monoclinic Bi2Mo3O12 [P2_1/c], r2SCAN-optimized structure; r2SCAN with independent particles and HSE06's gap, at long wavelengths; refractive index 2.30; birefringence 0.115
orthorhombic CsPbBr3; RPBE (remark: of the electrons alone, at long wavelengths); refractive index 1.98; birefringence 0.00986